FrBiBr6 (R-3)
functional: hybrid DFT (HSE06)
unit-cell volume (hexagonal axes): 976.1 Å³
number of formula units Z: 3
volume per atom: 40.67 Å³

Mn$_4$NaO$_8$ (C2/m)
functional: DFT (r2SCAN)
conventional cell volume (26 atoms): 263.9 Å³

HfO2 (P42/nmc)
functional: DFT (PBEsol)
conventional cell volume (Z = 2): 65.42 Å³

Ra2Ge (Fm-3m)
functional: DFT (r2SCAN)
volume of the conventional unit cell (Z = 4): 562.6 Å³

Co$_3$Fe$_3$Ge$_2$ (Pmmm)
functional: DFT (r2SCAN)
conventional cell volume (Z = 1): 92.88 Å³

Ir$_2$LaGeSi (I4mm)
functional: r2SCAN+rVV10
cell volume V (10 atoms): 180.3 Å³

MoZn$_2$NiO$_6$ (R3)
functional: PBE+U
unit cell volume (hexagonal axes): 327.6 Å³
number of atoms in the cell: 30

Ga$_3$AsSb$_2$ (P3m1)
functional: BLYP+D3
volume of the conventional unit cell: 344.3 Å³
number of formula units Z: 2

CdZn$_3$Hg$_2$S$_2$Se$_4$ (P1)
functional: hybrid DFT (HSE06)
unit cell volume: 298.4 Å³
number of formula units Z: 1
volume per atom: 24.87 Å³

Bi$_2$AuNi (P$\bar{3}$m1)
functional: PET-OMat-S (machine-learned potential)
volume of the conventional unit cell (4 atoms): 92.36 Å³
volume per atom: 23.09 Å³

NbTaLu$_2$O$_8$ (Immm)
functional: DFT (PBEsol)
cell volume: 305.3 Å³
number of formula units Z: 2
volume per atom: 12.72 Å³

orthorhombic CuGeO$_3$
functional: r2SCAN+rVV10
volume of the conventional unit cell: 116.9 Å³
number of formula units Z: 2

Ru$_3$Ta$_2$ (I4/mmm)
functional: DFT (r2SCAN)
unit cell volume: 156.0 Å³
number of formula units Z: 2

Bi$_2$Ga$_4$O$_{10}$ (P2$_1$/c)
functional: HSE06+D3
volume of the unit cell: 396.2 Å³
number of formula units Z: 2

TiSiC$_2$ (P6$_3$mc)
functional: DFT (PBE)
unit cell volume: 94.56 Å³
number of atoms in the cell: 8

NbTaO$_5$ (I4mm)
functional: optB88-vdW
volume of the unit cell: 268.7 Å³
number of atoms in the cell: 14